Simulation summary

formula & system & theory & remark & E_f(q = +1, E_F = E_VBM) [eV] & E_f(q = -1, E_F = E_VBM) [eV] \\
\hline
lithiowodginite (LiTa3O8) & H_i, defect formation energy minimized over growth conditions & r2SCAN with HSE06 band edges & further charges may be stable & -2.77 & 6.43 \\